Compound	Space group	Theory	Result
ScTeBr	Pmmn	r2SCAN+rVV10	electric field gradient Vzz at Br -12.1 ×10²¹ V/m²; EFG asymmetry (Br) 0.33; magnitude of the Br quadrupole coupling constant 90.1 MHz; highest nuclear quadrupole resonance frequency of bromine 45.9 MHz
Cu6NbWTe8	P-4m2	r2SCAN+rVV10	electric field gradient Vzz at Nb -0.27 ×10²¹ V/m²; EFG asymmetry (Nb) 0.00; magnitude of the Nb quadrupole coupling constant 2.08 MHz; highest nuclear quadrupole resonance frequency of niobium 0.346 MHz; electric field gradient Vzz at W -3.05 ×10²¹ V/m²; EFG asymmetry (W) 0.00
Ca3Mg2Zn	P4/mmm	DFT-r2SCAN	electric field gradient Vzz at Mg -0.13 ×10²¹ V/m²; EFG asymmetry (Mg) 0.00; magnitude of the Mg quadrupole coupling constant 0.607 MHz; highest nuclear quadrupole resonance frequency of magnesium 0.182 MHz; electric field gradient Vzz at Zn -0.07 ×10²¹ V/m²; EFG asymmetry (Zn) 0.00
TiTaSb	I4/mmm	DFT-r2SCAN	electric field gradient Vzz at Ti -3.29 ×10²¹ V/m²; EFG asymmetry (Ti) 0.12; magnitude of the Ti quadrupole coupling constant 19.6 MHz; highest nuclear quadrupole resonance frequency of titanium 4.20 MHz; electric field gradient Vzz at Ta -29.0 ×10²¹ V/m²; EFG asymmetry (Ta) 0.08